First-principles data

formula  space group  case  theory  remark  result
Mn<sub>7</sub>Y<sub>8</sub>CaO<sub>24</sub>  P-1, triclinic  -  r²SCANh  -  volumetric mass density 5.53 g/cc; energy above the lowest-energy combination of other phases 26 meV per atom
Co(H<sub>2</sub>PO<sub>2</sub>)Cl·H<sub>2</sub>O  Pbca, orthorhombic  -  r²SCAN+U+rVV10  -  layer thickness between outermost atomic planes 5.86 Å; d<sub>interlayer</sub> (bulk) 6.43 Å; closest atomic contact between neighboring layers 2.49 Å
Sr2CoO4  Cmce  -  r²SCAN+U  -  m*<sub>DOS</sub> (electrons) 6.1 m0; effective density of states at the conduction band edge at 300 K 3.8e+20 cm⁻³; energy separation to the next conduction band of the same spin 0.16 eV; ΔE from CBM to opposite-spin CBM 0.22 eV; effective mass of a hole (m*<sub>h</sub>) 1.2 m0; effective hole mass for density of states calculations 2.5 m0
ScBiTe<sub>3</sub>  R3m, rhombohedral  -  r²SCAN+D4  -  formation energy -0.83 eV per atom
NiCu2Au  Pmmm  -  r²SCAN  -  N(E<sub>F</sub>) with SOC 0.39 per eV per atom
double perovskite MoNiBa<sub>2</sub>O<sub>6</sub>  Fm-3m, cubic  -  r²SCAN+U  -  phonon contribution to the Helmholtz free energy (T = 50 K) 58 meV per atom; phonon contribution to the Helmholtz free energy (T = 100 K) 56 meV per atom; phonon contribution to the Helmholtz free energy (T = 200 K) 45 meV per atom; phonon contribution to the Helmholtz free energy (T = 298 K) 26 meV per atom; phonon contribution to the Helmholtz free energy (T = 600 K) -70 meV per atom; phonon contribution to the Helmholtz free energy (T = 1000 K) -254 meV per atom
EuCsPSe<sub>4</sub>  P2<sub>1</sub>/m, monoclinic  -  r²SCAN+rVV10  -  Pugh's ratio B/G 3.08; longitudinal elastic wave velocity (v<sub>l</sub>) 2.32 km/s; transverse elastic wave velocity v<sub>t</sub> 1.10 km/s; mean acoustic wave velocity 1.24 km/s; Debye temperature (Θ<sub>D</sub>) 118 K; minimum lattice thermal conductivity κ<sub>min</sub> 0.26 W m-1 K-1
Ru<sub>4</sub>YLa  R3m, rhombohedral  -  r²SCAN  -  slope of ln(magnetic moment) vs. ln(volume) 6.93; bulk modulus (K) 145 GPa
Zn<sub>3</sub>PtSc  Pm-3m, cubic  -  r²SCAN  -  interband ε<sub>2</sub> at 3 eV 9.5; interband ε<sub>2</sub> at 5 eV 8.3
β-NaFeO2-type magnesium silicon nitride  -  Al<sub>Mg</sub> center, under the most favorable growth conditions for the defect  r²SCAN with HSE06 band edges  -  defect formation energy with E<sub>F</sub> halfway between the VBM and CBM 0.11 eV
Fe<sub>9</sub>LaSi<sub>4</sub>  I4/mcm, tetragonal  -  r²SCAN  -  maximum on-site magnetic moment 2.57 μ_B; saturation magnetisation μ_0M_s 1.33 T; absolute DOS spin polarization at E<sub>F</sub> 5 %; E(lowest non-FM order) − E(FM) 6 meV per magnetic atom
Al<sub>4</sub>SbAs<sub>3</sub>  P-43m, cubic  Mn<sub>Al</sub> center, under the most favorable growth conditions for the defect  r²SCAN+rVV10 with HSE06 band edges  -  ΔE<sub>f</sub>(q = +2) with the Fermi energy at the VBM 1.54 eV; ΔE<sub>f</sub>(q = -1) with the Fermi energy at the VBM 1.71 eV
Ni<sub>6</sub>Y<sub>12</sub>Sr  Im-3, cubic  -  r²SCAN  -  Y 4d orbital occupancy per atom 2.1; E<sub>F</sub>-referenced center of mass of the occupied Y 4d partial DOS -1.54 eV; Ni 3d orbital occupancy per atom 8.9; E<sub>F</sub>-referenced center of mass of the occupied Ni 3d partial DOS -2.13 eV
GaAu<sub>5</sub>Mn  Cmcm, orthorhombic  -  r²SCAN  -  Mn-site μ<sub>spin</sub> magnitude (incl. SOC) 4.24 μ_B
Sn<sub>3</sub>As<sub>2</sub>Te<sub>2</sub>S<sub>4</sub>  R-3m, rhombohedral  electrons as charge carriers  HSE06 + spin-orbit coupling  -  Seebeck coefficient (1e+18 cm⁻³ doping, 900 K) 23 μV K⁻¹; Seebeck coefficient (1e+19 cm⁻³ doping, 900 K) -51 μV K⁻¹; Seebeck coefficient (1e+20 cm⁻³ doping, 900 K) -174 μV K⁻¹
Cr<sub>2</sub>PaB<sub>6</sub>  Immm, orthorhombic  -  r²SCAN  -  volume-normalised absorption cross-section of a small spherical particle in water over 400–700 nm 15 μm²/μm³; volume-normalised absorption cross-section of a small spherical particle in water over 700–1350 nm 4.3 μm²/μm³
AlZn<sub>2</sub>AgSe<sub>4</sub>  I-42m, tetragonal  -  r²SCAN  -  phonon cut-off frequency ν<sub>max</sub> 384 cm⁻¹; highest LO phonon frequency at Γ 384 cm⁻¹; DOS-weighted average phonon frequency ω<sub>av</sub> 162 cm⁻¹; Θ<sub>D</sub> from the first moment of the phonon DOS 311 K; maximum phonon gap 116 cm⁻¹; vibrational energy at 0 K 30.1 meV per atom
GaZnCuIr  I-4m2, tetragonal  -  HSE  -  density of states N(E) averaged over approximately E<sub>F</sub> ± 0.2 eV 0.228 states/eV per atom; average Fermi velocity 9.453 10⁵ m/s
Ta<sub>4</sub>Ti<sub>2</sub>Si<sub>3</sub>C<sub>3</sub>  C2/c, monoclinic  -  r²SCAN  -  DOS at E<sub>F</sub> 0.45 per eV per atom
crystalline Zr<sub>3</sub>HfN<sub>4</sub> in contact with Al<sub>2</sub>O<sub>3</sub>, interfacial oxygen 4.5 nm⁻²  -  -  r²SCAN with HSE06 band edges  a learned potential made the glass; doubtful  E<sub>F</sub> − E<sub>v</sub> at the interface 3.99 eV
P63/mcm Ti5Si3(10-11) on Pnma Co2Si(101)  -  -  r²SCAN+rVV10  -  interfacial work of separation 5.02 J m⁻²; shortest distance across the interface 2.16 Å; V<sub>CPD</sub> -1.40 eV
antimony telluride (Sb<sub>2</sub>Te<sub>3</sub>)  C2/m, monoclinic  H<sub>i</sub> center, under the most favorable growth conditions for the defect  r²SCAN+rVV10 with HSE06 band edges  further charges may be stable  ΔE<sub>f</sub>(q = +1) with the Fermi energy at the VBM 1.07 eV; ΔE<sub>f</sub>(q = -1) with the Fermi energy at the VBM 1.90 eV
VCoSi on top of GaN(000-1)  -  -  r²SCAN with HSE06 band edges  this method failed its lab check  E<sub>c</sub> − E<sub>F</sub> at the interface 0.83 eV; E<sub>F</sub> − E<sub>v</sub> at the interface 2.32 eV
Sn<sub>3</sub>ZnPd<sub>4</sub>Ba<sub>2</sub>  P-4m2, tetragonal  -  r²SCAN  -  DOS at E<sub>F</sub> 0.53 per eV per atom
FeAg<sub>2</sub>GeSe<sub>4</sub>  Pmn2<sub>1</sub>, orthorhombic  -  r²SCAN  -  net magnetic moment μ 0.00 Bohr magnetons per atom
ZnPt<sub>2</sub>Sc<sub>3</sub>  P-3m1, trigonal  -  r²SCAN  -  bulk elastic modulus 119 GPa
BaTaP2  R-3m  -  OFR2  -  formation energy -0.87 eV per atom
a-As<sub>28</sub>S<sub>51</sub>Se<sub>21</sub>  -  -  r²SCAN with HSE06's shift  a learned potential made the glass; this method failed a lab check: Tauc gap, between like materials  computed optical band gap E<sub>g</sub> from the Tauc plot 1.959 eV
ZrTe5  Cmcm  -  r²SCAN + spin-orbit coupling  The undoped crystal's own electrons and holes change the coefficient by 10 μV/K or more up to 10¹⁹ per cm³ at 300 K, up to 10²⁰ at 600 K and up to 10²⁰ at 900 K, and the second set's often at heavier doping and lower temperature too. Those values, of which some even have their sign reversed, hang on the gap, and on giving electrons and holes the same relaxation time. r2SCAN usually makes a gap too narrow. HSE06 gives these bands a gap of 0.07 eV  Seebeck coefficient S (undoped, DOS scattering, 600 K) 43 μV K⁻¹; Seebeck coefficient S (undoped, DOS scattering, 900 K) 60 μV K⁻¹
Hg<sub>2</sub>MoO<sub>6</sub>Se  Pbcm, orthorhombic  -  r²SCAN shifted to the HSE06 gap  -  long-wavelength refractive index 2.29; electronic contribution to the dielectric constant 5.24; n(589 nm) 2.43; long-wavelength refractive-index anisotropy 0.197; birefringence at a wavelength of 589 nm 0.293; Abbe's number 10
Pd<sub>3</sub>LaB  P4mm, tetragonal  -  r²SCAN  -  interband ε<sub>2</sub> at 0.5 eV 21; interband ε<sub>2</sub> at 0.75 eV 32; interband ε<sub>2</sub> at 1 eV 39; interband ε<sub>2</sub> at 1.25 eV 33; interband ε<sub>2</sub> at 1.5 eV 32; interband ε<sub>2</sub> at 2 eV 18
ReLiKF<sub>6</sub>  P-31c, trigonal  -  r²SCAN shifted to the HSE06 gap  -  n(E ⊥ c) at 589 nm 1.47; real part of the refractive index for E ∥ c at 589 nm 1.46